r²SCAN run on orthorhombic YPdAs (yttrium palladium arsenide) (Pnma) finished: rms displacement along one axis at 0 K (Y) = 0.037 Å, rms displacement along one axis at 0 K (Pd) = 0.043 Å, rms displacement along one axis at 0 K (As) = 0.039 Å
r2SCAN+rVV10 run on trigonal BaSrAg₂P₂ (barium strontium silver phosphide) (P3̄m1) finished: rms displacement along one axis at 0 K (Ba) = 0.039 Å, rms displacement along one axis at 0 K (Sr) = 0.043 Å, rms displacement along one axis at 0 K (Ag) = 0.043 Å, rms displacement along one axis at 0 K (P) = 0.055 Å
r²SCAN run on trigonal Sr₃Al₂TiO₉ (strontium aluminum titanium oxide) (P3̄m1) finished: rms displacement along one axis at 0 K (Sr) = 0.039 Å, rms displacement along one axis at 0 K (Al) = 0.044 Å, rms displacement along one axis at 0 K (Ti) = 0.041 Å, rms displacement along one axis at 0 K (O) = 0.057 Å
r²SCAN run on orthorhombic LaCuO₃ (lanthanum copper oxide) (Pbcm) finished: rms displacement along one axis at 0 K (La) = 0.032 Å, rms displacement along one axis at 0 K (Cu) = 0.037 Å, rms displacement along one axis at 0 K (O) = 0.057 Å
r2SCAN+rVV10 run on orthorhombic K₂PdP₂ (potassium palladium phosphide) (Cmcm) finished: rms displacement along one axis at 0 K (K) = 0.067 Å, rms displacement along one axis at 0 K (Pd) = 0.044 Å, rms displacement along one axis at 0 K (P) = 0.058 Å
r²SCAN run on pyrite-type palladium(II) fluoride finished: rms displacement along one axis at 0 K (Pd) = 0.036 Å, rms displacement along one axis at 0 K (F) = 0.062 Å
r2SCAN+U+rVV10 run on rhombohedral Co₃TeO₈ (R3̄m) finished: rms displacement along one axis at 0 K (Co) = 0.034 Å, rms displacement along one axis at 0 K (Te) = 0.030 Å, rms displacement along one axis at 0 K (O) = 0.050 Å
r2SCAN+rVV10 run on triclinic V₂P₄S₁₃ (P1̄) finished: rms displacement along one axis at 0 K (V) = 0.047 Å, rms displacement along one axis at 0 K (P) = 0.050 Å, rms displacement along one axis at 0 K (S) = 0.059 Å
r²SCAN run on chalcopyrite copper gallium diselenide (I4̄2d) finished: rms displacement along one axis at 0 K (Cu) = 0.053 Å, rms displacement along one axis at 0 K (Ga) = 0.044 Å, rms displacement along one axis at 0 K (Se) = 0.041 Å
r2SCAN+rVV10 run on hexagonal Ho₆MnTe₂ (holmium manganese telluride) (P6̄2m) finished: rms displacement along one axis at 0 K (Ho) = 0.036 Å, rms displacement along one axis at 0 K (Mn) = 0.048 Å, rms displacement along one axis at 0 K (Te) = 0.038 Å
r²SCAN run on low-temperature Ru₂Ge₃ finished: rms displacement along one axis at 0 K (Ru) = 0.031 Å, rms displacement along one axis at 0 K (Ge) = 0.039 Å
r²SCAN run on rhombohedral ZnLuPO (R3̄m) finished: rms displacement along one axis at 0 K (Lu) = 0.031 Å, rms displacement along one axis at 0 K (Zn) = 0.046 Å, rms displacement along one axis at 0 K (P) = 0.047 Å, rms displacement along one axis at 0 K (O) = 0.055 Å
r²SCAN run on cubic magnesium germanide finished: rms displacement along one axis at 0 K (Mg) = 0.059 Å, rms displacement along one axis at 0 K (Ge) = 0.042 Å
r2SCAN+rVV10 run on trigonal Sr₃Te₂Se (P3̄m1) finished: rms displacement along one axis at 0 K (Sr) = 0.045 Å, rms displacement along one axis at 0 K (Te) = 0.040 Å, rms displacement along one axis at 0 K (Se) = 0.045 Å
r²SCAN run on cubic NiZnSb (nickel zinc antimonide) (F4̄3m) finished: rms displacement along one axis at 0 K (Ni) = 0.044 Å, rms displacement along one axis at 0 K (Zn) = 0.047 Å, rms displacement along one axis at 0 K (Sb) = 0.035 Å
r2SCAN+rVV10 run on orthorhombic Ba₃AlP₃ (barium aluminum phosphide) (Cmce) finished: rms displacement along one axis at 0 K (Ba) = 0.042 Å, rms displacement along one axis at 0 K (Al) = 0.052 Å, rms displacement along one axis at 0 K (P) = 0.056 Å
r²SCAN run on monoclinic strontium orthotitanate (Sr₂TiO₄) (P2₁/c) finished: rms displacement along one axis at 0 K (Sr) = 0.041 Å, rms displacement along one axis at 0 K (Ti) = 0.039 Å, rms displacement along one axis at 0 K (O) = 0.064 Å
r²SCAN run on cubic Hf-Fe-Rh-Al compound HfFeRhAl (F4̄3m) finished: rms displacement along one axis at 0 K (Hf) = 0.027 Å, rms displacement along one axis at 0 K (Fe) = 0.038 Å, rms displacement along one axis at 0 K (Rh) = 0.031 Å, rms displacement along one axis at 0 K (Al) = 0.047 Å
r²SCAN run on monoclinic Sr₂CuAs₂O₈ (C2/m) finished: rms displacement along one axis at 0 K (Sr) = 0.043 Å, rms displacement along one axis at 0 K (Cu) = 0.042 Å, rms displacement along one axis at 0 K (As) = 0.038 Å, rms displacement along one axis at 0 K (O) = 0.064 Å
r²SCAN run on trigonal NiMnSe₂ (nickel manganese selenide) (P3̄m1) finished: rms displacement along one axis at 0 K (Ni) = 0.047 Å, rms displacement along one axis at 0 K (Mn) = 0.050 Å, rms displacement along one axis at 0 K (Se) = 0.041 Å
r²SCAN run on cubic Mn₂₃C₆ (manganese carbide) (Fm3̄m) finished: rms displacement along one axis at 0 K (Mn) = 0.039 Å, rms displacement along one axis at 0 K (C) = 0.059 Å